Calculated properties

Within DFT-PBE, PdBi in P63/mmc is found to have a volume of the conventional unit cell of 92.91 Å³, a number of formula units Z of 2 and a volume per atom of 23.23 Å³.
Within DFT-r2SCAN, ScAl2Si in I4/mmm is found to have a volume of the conventional unit cell (8 atoms) of 133.1 Å³.
Within DFT-r2SCAN, RhInSb in F-43m is found to have a volume of the conventional unit cell of 256.0 Å³, a number of formula units Z of 4 and a volume per atom of 21.33 Å³.
Within r2SCAN+rVV10, hexagonal strontium nickelate in P6$_{3}$/mmc, #194 is found to have a volume of the conventional unit cell (10 atoms) of 116.8 Å³ and a volume per atom of 11.68 Å³.
TaAlB in Cmcm, #63 was studied in DFT (LDA), where its volume of the conventional unit cell equals 145.1 Å³ and its number of atoms in the cell equals 12.
Ta$_{2}$W$_{4}$Nb in R-3m, #166 was studied in PET-MAD-S 1.6 (machine-learned potential), where its volume of the conventional unit cell (hexagonal axes, 21 atoms) equals 352.1 Å³.
Fe5CoPt4 in Pmmm was studied in PET-OMat-S (machine-learned potential), where its volume of the conventional unit cell equals 135.0 Å³ and its number of atoms in the cell equals 10.
Nb$_{2}$S$_{3}$Se in P3m1, #156 was studied in rev-vdW-DF2, where its volume of the conventional unit cell equals 120.4 Å³ and its number of formula units Z equals 1.
Within DFT-r2SCAN, SrCuAu$_{4}$In$_{2}$ in R-3m, #166 is found to have a volume of the conventional unit cell (hexagonal axes, Z = 3) of 513.1 Å³.
wolframite-type magnesium wolframate in P2/c, #13 was studied in DFT-r2SCAN, where its volume of the conventional unit cell equals 131.3 Å³ and its number of formula units Z equals 2.
Mg$_{4}$Zn$_{4}$SeTe$_{7}$ in Pmm2, #25 was studied in BLYP, where its volume of the conventional unit cell equals 524.0 Å³ and its number of formula units Z equals 1.
Within r2SCAN+rVV10, Zr3N2 in R-3c is found to have a volume of the conventional unit cell (hexagonal axes, 30 atoms) of 431.1 Å³ and a volume per atom of 14.37 Å³.
Within HSEsol, BaW$_{2}$O$_{6}$ in C2/m, #12 is found to have a volume of the conventional unit cell (18 atoms) of 264.8 Å³.
hexagonal C40 titanium disilicide was studied in DFT (LDA), where its volume of the conventional unit cell (Z = 3) equals 121.7 Å³.
cadmium(II) telluride was studied in PET-OMAD-S (machine-learned potential), where its volume of the conventional unit cell equals 274.1 Å³, its number of atoms in the cell equals 8 and its volume per atom equals 34.27 Å³.
Within DFT-r2SCAN, La2RuGaO6 in I4/m is found to have a volume of the conventional unit cell of 242.9 Å³ and a number of atoms in the cell of 20.
Within PET-MAD-S 1.6 (machine-learned potential), Fr$_{4}$MgP$_{2}$ in R-3m, #166 is found to have a volume of the conventional unit cell (hexagonal axes) of 984.2 Å³ and a number of atoms in the cell of 21.
zirconium nickel stannide half-Heusler was studied in DFT-r2SCAN, where its volume of the conventional unit cell (12 atoms) equals 228.4 Å³.
Rb2Pd3Se4 in Fddd was studied in RPBE, where its volume of the conventional unit cell (Z = 8) equals 2269 Å³.
CuSiS$_{2}$Se in C2/m, #12 was studied in rev-vdW-DF2, where its volume of the conventional unit cell (20 atoms) equals 413.0 Å³.
Within DFT-r2SCAN, CaSc$_{2}$Si$_{2}$ in Pmmn, #59 is found to have a volume of the conventional unit cell (80 atoms) of 1830 Å³ and a volume per atom of 22.88 Å³.
Y$_{3}$Si$_{2}$Cl in P-3m1, #164 was studied in DFT-PBEsol, where its volume of the conventional unit cell (6 atoms) equals 140.9 Å³.
Mg2HgZn5S8 in P3m1 was studied in DFT-r2SCAN, where its volume of the conventional unit cell equals 337.0 Å³ and its number of formula units Z equals 1.
AlZr$_{2}$Ti in P4/mmm, #123 was studied in DFT (LDA), where its volume of the conventional unit cell equals 74.89 Å³ and its number of atoms in the cell equals 4.
Within DFT (LDA), Ti$_{2}$MoPb in P4/mmm, #123 is found to have a volume of the conventional unit cell of 67.72 Å³ and a number of atoms in the cell of 4.
LaY$_{2}$P$_{3}$ in C2/m, #12 was studied in r2SCAN+rVV10, where its volume of the conventional unit cell (Z = 4) equals 584.6 Å³.
dilithium manganese silicate in Cc, #9 was studied in r2SCAN+U, where its volume of the conventional unit cell equals 340.8 Å³, its number of atoms in the cell equals 32 and its volume per atom equals 10.65 Å³.
Within r2SCAN+U, barium nickel vanadate in R-3, #148 is found to have a volume of the conventional unit cell (hexagonal axes) of 494.5 Å³ and a number of atoms in the cell of 39.
Y6N5F in C2/m was studied in PET-MAD-S 1.6 (machine-learned potential), where its volume of the conventional unit cell (24 atoms) equals 354.9 Å³.
lithium monoboride in P6$_{3}$/mmc, #194 was studied in PET-OMat-S (machine-learned potential), where its volume of the conventional unit cell equals 43.47 Å³, its number of formula units Z equals 2 and its volume per atom equals 10.87 Å³.
Within r2SCAN+rVV10, KNaS in Pnma, #62 is found to have a volume of the conventional unit cell (12 atoms) of 293.6 Å³.
Within DFT-r2SCAN, strontium gadolinium tantalate in P2$_{1}$/c, #14 is found to have a volume of the conventional unit cell of 286.8 Å³ and a number of formula units Z of 2.